{"compound": "FrBO2", "space_group": "R-3c", "method": "r2SCAN", "unit cell volume (hexagonal axes) [Å³]": 1452, "number of atoms in the cell": 72}
{"compound": "Ni2B6O11", "space_group": "P3121", "method": "r2SCAN+U", "unit cell volume (Z = 3) [Å³]": 438.3}
{"compound": "ZrTiS4", "space_group": "P-3m1", "method": "r2SCAN+rVV10", "unit cell volume [Å³]": 126.5, "number of formula units Z": 1}
{"compound": "Cd2Sn2P3Sb", "space_group": "C2", "method": "PET-OMAD-S (machine-learned potential)", "unit cell volume [Å³]": 432.5, "number of atoms in the cell": 16}
{"compound": "CsZnP", "space_group": "P-6m2", "method": "r2SCAN", "unit cell volume [Å³]": 84.74, "number of atoms in the cell": 3, "volume per atom [Å³]": 28.25}
{"compound": "CuZr2As3", "space_group": "P-4m2", "method": "PET-OMat-S (machine-learned potential)", "unit cell volume (Z = 1) [Å³]": 112.1}
{"compound": "Nb2MoW3", "space_group": "P3m1", "method": "LDA", "unit cell volume [Å³]": 95.55, "number of formula units Z": 1}
{"compound": "Co2NiCu2", "space_group": "C2/m", "method": "EAM (force field)", "unit cell volume [Å³]": 113.4, "number of formula units Z": 2, "volume per atom [Å³]": 11.34}
{"compound": "Ba2AuSb", "space_group": "Fm-3m", "method": "vdW-DF2", "unit cell volume (16 atoms) [Å³]": 618.1}
{"compound": "Mg5Y", "space_group": "P4/mmm", "method": "MACE-MPA-0 (machine-learned potential)", "unit cell volume [Å³]": 146.7, "number of atoms in the cell": 6, "volume per atom [Å³]": 24.46}
{"compound": "CsNa", "space_group": "F-43m", "method": "PBE", "unit cell volume [Å³]": 932.7, "number of atoms in the cell": 8}
{"compound": "CO2 (carbon dioxide)", "space_group": "P42/mnm", "method": "HSE06+D3", "remark": "doubtful: two programs disagree under rVV10", "unit cell volume (6 atoms) [Å³]": 90.61, "volume per atom [Å³]": 15.10}